Computed values

We ran r²SCAN+rVV10 on I-42d AgAlTe2(101) on F-43m CdTe(110) and found that its work of separation is 0.25 J/m², its shortest distance across is 2.72 Å and its interface dipole is 0.03 eV.
When an I-42d silver aluminum telluride (110)/F-43m silicon carbide (110) stack is calculated with r²SCAN+rVV10, the work of separation is 1.27 J/m², the shortest distance across is 1.99 Å and the interface dipole is -0.367 eV.
When a F-43m gallium phosphide (110)/C2/m magnesium metavanadate (001) stack is calculated with r²SCAN+rVV10, the work of separation is 0.586 J/m², the shortest distance across is 1.95 Å and the interface dipole is 0.122 eV.
We ran r²SCAN+rVV10 on a Fm-3m rubidium chloride (100)/Fd-3m germanium(100) stack and found that its work of separation is 0.273 J/m², its shortest distance across is 2.49 Å and its interface dipole is -1.34 eV.
We ran r²SCAN+rVV10 on I4/mcm Ta5Ge3(101) on P63/mmc V2AlC(0001) and found that its work of separation is 4.91 J/m², its shortest distance across is 2.52 Å and its contact potential is -0.612 eV.
When tungsten(110) bonded to molybdenum disilicide-type tungsten disilicide (110) is calculated with r²SCAN+rVV10, the work of separation is 5.28 J/m², the work of adhesion (at most twice the metal's surface energy) is 5.28 J/m², the contact angle is 70 degrees and the spacing is 2.26 Å.
When P213 PdGa(100) on Pm-3m RuAl(100) is calculated with r²SCAN+rVV10, the work of separation is 4.62 J/m², the shortest distance across is 2.47 Å and the contact potential is 0.03 eV.
We ran r²SCAN+rVV10 on an Im-3m molybdenum(110)/P6$_{3}$/mmc indium monoselenide (0001) stack (remark: this method failed a lab check: work of separation) and found that its work of separation is 1.58 J/m².
When copper(111) bonded to FeB-type titanium monoboride (210) is calculated with r²SCAN+rVV10, the work of separation is 3.46 J/m², the work of adhesion (at most twice the metal's surface energy) is 3.46 J/m², the contact angle is 30 degrees and the spacing is 1.68 Å.
We ran r²SCAN+rVV10 on a P6/mmm YGa$_{2}$(0001)/I-42m Zr$_{3}$GeO$_{8}$(001) stack (remark: this method failed a lab check: work of separation) and found that its work of separation is 2.15 J/m².
We ran r²SCAN+rVV10 on a C2/c tantalum pentoxide (100)/R-3c lanthanum aluminate (0001) stack and found that its work of separation is 1.51 J/m², its shortest distance across is 2.08 Å and its interface dipole is 2.83 eV.
When a R32 trinickel diselenide (10-11)/P6/mmm CoSn(10-10) stack is calculated with r²SCAN+rVV10, the work of separation is 1.73 J/m², the shortest distance across is 2.31 Å and the contact potential is 0.26 eV.
We ran r²SCAN+rVV10 on platinum(001) bonded to rock salt-type barium oxide (001) (remark: this method failed a lab check: a work of adhesion's change between two substrates) and found that its work of separation is 1.53 J/m², its work of adhesion (at most twice the metal's surface energy) is 1.53 J/m² and its contact angle is 113 degrees.
When a Fm-3m rhodium(100)/F-43m gallium antimonide (100) stack is calculated with r²SCAN+rVV10 (remark: this method failed a lab check: work of separation), the work of separation is 3.70 J/m².
When a Pm-3m TiRu(110)/Pm-3m barium zirconate (100) stack, coincidence cell 3 is calculated with r²SCAN+rVV10 (remark: this method failed a lab check: work of separation), the work of separation is 2.10 J/m².
We ran r²SCAN+rVV10 on a P6$_{3}$mc aluminum nitride (11-20)/P-3m1 lanthanum oxide (01-11) stack and found that its work of separation is 2.28 J/m², its shortest distance across is 1.83 Å and its interface dipole is 2.06 eV.